{"formula": "LaBiMg17O20", "sg": "P21/m", "xc": "r2SCAN+U", "ΔEf [eV/atom]": -2.95}